Computed values

At the r2SCAN level, La4Ga2N (lanthanum gallium nitride) (I4/mmm) shows a plasma frequency ωp of 2.31 eV, an rms electron group velocity at EF of 3.23 ×10⁵ m/s, a product of resistivity and mean free path of 32.5 ×10⁻¹⁶ Ω m², a minimum plasma energy ħω_p of 1.72 eV, a maximum plasma frequency of 3.19 eV and a product of resistivity and electron mean free path along the most favourable axis of 19.1 ×10⁻¹⁶ Ω m². According to r2SCAN, Y4NiIr2 (R-3m) has an unscreened intraband plasma energy of 4.14 eV, a smallest principal Drude plasma energy ħω_p of 3.95 eV, an energy of the lowest plasmon mode of 10.81 eV, a −ε′/ε″ (633 nm) of 0.18, a solar absorptivity of the opaque material of 46 % and a VLT (10 nm film) of 35 %. At the r2SCAN+rVV10 level, RbBiCu2Cl6 (rubidium bismuth copper chloride) (R-3) shows a formation enthalpy of -1.2 eV per atom. According to r2SCAN, the Fe-Al compound Fe2Al (Cmcm) has a formation enthalpy of -0.2 eV per atom. According to SCAN, L12 Pt3Hf has a density of states within about 0.2 eV of the Fermi energy of 0.051 states/eV per atom. According to r2SCAN, the (001) D022 Ni3Ta surface (I4/mmm) (outermost layer 2 Ni, subsurface TaNi) has a work function Φ of 4.3 eV. At the r2SCAN level, indium(II) sulfide (InS) (Pnnm) (at 300 kelvin) shows an a-axis lattice thermal conductivity of 3.1 W m⁻¹ K⁻¹, a lattice thermal conductivity κl in the b direction of 6.5 W m⁻¹ K⁻¹ and a lattice thermal conductivity κl in the c direction of 8.8 W m⁻¹ K⁻¹. According to r2SCAN, Ir-193 Moessbauer spectrometry of Cr-Ni-Ir compound Cr2Ni5Ir2 (P-1) has an iridium isomer shift referenced to metallic iridium of 1.23 mm/s. According to r2SCAN, Hf2Al6Ge (hafnium aluminum germanide) (C2/m) has a CIE L* of 83, a CIELAB a* of 0.00, a CIELAB yellow-blue coordinate b* of -1 and a colour coordinate C* (CIELAB) of 1. According to r2SCAN, the V-Ga compound V2Ga (Cmcm) (remark: The state that began with all its spins parallel has lost its moments, and lies 6.0 meV per spin above this order in r2SCAN, which is far less than parallel spins do in the model. So its spins don't follow the model, and none of these values can be relied on) has a mean-field transition temperature TMF of 447 K, a θCW of -681 K and a spin-wave bandwidth of 327 meV. At the r2SCAN+SOC level, p-type conduction in Sn2TeS6 (P-31m) (remark: The undoped crystal's own electrons and holes change the coefficient by 10 μV/K or more up to 10¹⁸ per cm³ at 900 K, and the second set's often at heavier doping and lower temperature too. Those values hang on the gap, and on giving electrons and holes the same relaxation time. r2SCAN usually makes a gap too narrow. HSE06 gives these bands a gap of 1.36 eV) shows a Seebeck coefficient at 600 K and a carrier concentration of 1e+18 cm⁻³ of 630 μV K⁻¹, a Seebeck coefficient at 600 K and a carrier concentration of 1e+19 cm⁻³ of 432 μV K⁻¹, a Seebeck coefficient at 600 K and a carrier concentration of 1e+20 cm⁻³ of 240 μV K⁻¹ and a Seebeck coefficient at 600 K and a carrier concentration of 1e+21 cm⁻³ of 90 μV K⁻¹. At the r2SCAN level, Ta2SbAsO10 (P-4) shows an average volume per atom of 13 Å³ per atom.